First-principles data

| Formula | Space group | Method | λ_dip (reflectance) [nm] | dip reflectivity R_dip [%] |
|---|---|---|---|---|
| La3RhPd2InSn2 | Amm2 | r2SCAN meta-GGA | 410 | 43 |
| SrY3S4 | Cmmm | r2SCAN meta-GGA | 420 | 3 |
| HfCo4Ru | F-43m | r2SCAN meta-GGA | 530 | 53 |
| Ta4AlC3 MAX phase | - | r2SCAN meta-GGA | 410 | 50 |
| BaMg2PtSi | I4mm | r2SCAN meta-GGA | 440 | 46 |
| Sc6Pd5Ge | Immm | r2SCAN meta-GGA | 460 | 26 |
| HfRhSn | P-62c | r2SCAN meta-GGA | 400 | 46 |
| BaPtAgSn2 | P4/nmm | r2SCAN meta-GGA | 400 | 31 |
| CaPdGaGe2 | I-4m2 | r2SCAN meta-GGA | 690 | 49 |
| La2Co2Br | P-6m2 | r2SCAN meta-GGA | 700 | 36 |
| Mg2TiCo5B2 | P4/mbm | r2SCAN meta-GGA | 420 | 45 |
| Mg3Ag2Au | P-3m1 | r2SCAN meta-GGA | 660 | 71 |